With DFT-r2SCAN, we obtain for FePt2Ni (P4/mmm) a volume of the conventional unit cell of 54.09 Å³, a number of atoms in the cell of 4 and a volume per atom of 13.52 Å³.
With DFT-r2SCAN, we obtain for Pb4SnSe3Te2 (R3m) a volume of the conventional unit cell (hexagonal axes, 30 atoms) of 932.7 Å³.
With PBE+D3(BJ), we obtain for BiSbS3 (R3m) a volume of the conventional unit cell (hexagonal axes, 15 atoms) of 368.0 Å³ and a volume per atom of 24.53 Å³.
Calculations on antimony(III) fluoride (Cmcm) with r2SCAN+D3(BJ) yield a volume of the conventional unit cell (16 atoms) of 229.3 Å³ and a volume per atom of 14.33 Å³.
Calculations on InGa5N6 (Cm) with DFT-r2SCAN yield a volume of the conventional unit cell (24 atoms) of 290.0 Å³.
With DFT-r2SCAN, we obtain for Fe6Ga2Al (C2/m) a volume of the conventional unit cell of 225.4 Å³, a number of atoms in the cell of 18 and a volume per atom of 12.52 Å³.
With PBE+U, we obtain for Na2FeC2O6 (R-3) a volume of the conventional unit cell (hexagonal axes, Z = 3) of 367.9 Å³.
Calculations on Ti9O17 (Cm) with DFT-r2SCAN yield a volume of the conventional unit cell of 597.0 Å³, a number of formula units Z of 2 and a volume per atom of 11.48 Å³.
Calculations on MnCu7Al4 (P-1) with DFT-r2SCAN yield a volume of the conventional unit cell (12 atoms) of 152.3 Å³.
Calculations on CuSn3O4 (P4mm) with rev-vdW-DF2 yield a volume of the conventional unit cell (8 atoms) of 133.9 Å³.
Calculations on Ga2TeSe (R3m) with PET-OMat-S+D3(BJ) (machine-learned potential) yield a volume of the conventional unit cell (hexagonal axes) of 325.9 Å³ and a number of formula units Z of 3.
With DFT-r2SCAN, we obtain for RhBO3 (R-3c) a volume of the conventional unit cell (hexagonal axes) of 270.3 Å³, a number of formula units Z of 6 and a volume per atom of 9.010 Å³.
With BEEF-vdW, we obtain for Co2GaGe (Fm-3m) a volume of the conventional unit cell (16 atoms) of 196.5 Å³.
With r2SCAN+rVV10, we obtain for Li6W2Te3Se4 (C2) a volume of the conventional unit cell of 1256 Å³ and a number of atoms in the cell of 60.
Calculations on ordered Si0.5Ge1.5N2O (P1) with SevenNet-0 (machine-learned potential) yield a volume of the conventional unit cell of 137.2 Å³, a number of atoms in the cell of 10 and a volume per atom of 13.72 Å³.
Calculations on Pd2Cu5 (C2/c) with EAM (force field) yield a volume of the conventional unit cell (28 atoms) of 360.9 Å³.
Calculations on In2SnTe3S2 (P1) with PET-OMAD-S (machine-learned potential) yield a volume of the conventional unit cell (Z = 1) of 286.1 Å³.
Calculations on Sc3MgO (Pm-3m) with DFT-r2SCAN yield a volume of the conventional unit cell (Z = 1) of 89.86 Å³.
With HISS, we obtain for TaZnGaMg (I-4m2) a volume of the conventional unit cell of 130.7 Å³, a number of formula units Z of 2 and a volume per atom of 16.34 Å³.
Calculations on CsAcSe2 (R-3m) with r2SCAN+D3(BJ)-ATM yield a volume of the conventional unit cell (hexagonal axes, Z = 3) of 458.1 Å³.
Calculations on EuNi5H3 (P6mm) with DFT-r2SCAN yield a volume of the conventional unit cell (9 atoms) of 93.42 Å³ and a volume per atom of 10.38 Å³.
Calculations on Hf4CN3 (P4/mmm) with LAK yield a volume of the conventional unit cell of 95.79 Å³, a number of formula units Z of 1 and a volume per atom of 11.97 Å³.
Calculations on In5N4P (R3m) with r2SCAN+D4 yield a volume of the conventional unit cell (hexagonal axes, Z = 3) of 516.0 Å³ and a volume per atom of 17.20 Å³.
With revTPSS, we obtain for hypodiboric acid (P21/c) (remark: it relaxed far from the starting structure) a volume of the conventional unit cell of 535.6 Å³ and a number of formula units Z of 4.
With DFT-PBEsol, we obtain for Co2Al2Si (C2/m) a volume of the conventional unit cell (10 atoms) of 126.4 Å³.
Calculations on LuNi4Au (F-43m) with DFT-r2SCAN yield a volume of the conventional unit cell of 322.1 Å³ and a number of atoms in the cell of 24.
With GFN1-xTB (tight binding), we obtain for ordered In0.5Ga0.5N (P3m1) a volume of the conventional unit cell of 59.92 Å³ and a number of atoms in the cell of 4.
With DFT-PBE, we obtain for WMoSi4 (P4/mmm) a volume of the conventional unit cell of 82.19 Å³ and a number of formula units Z of 1.
Calculations on Ag3Cu2Cl5 (C2/m) with SevenNet-l3i5 (machine-learned potential) yield a volume of the conventional unit cell (Z = 2) of 484.3 Å³ and a volume per atom of 24.22 Å³.
Calculations on Nb6AlAs (Pm-3) with PET-OMAD-S (machine-learned potential) yield a volume of the conventional unit cell of 134.3 Å³, a number of atoms in the cell of 8 and a volume per atom of 16.78 Å³.
With DFT-r2SCAN, we obtain for L21 ScCu2Ga a volume of the conventional unit cell of 230.6 Å³ and a number of formula units Z of 4.
Calculations on Sb2Se2Te (R-3m) with PBE+D3 yield a volume of the conventional unit cell (hexagonal axes) of 443.0 Å³, a number of formula units Z of 3 and a volume per atom of 29.53 Å³.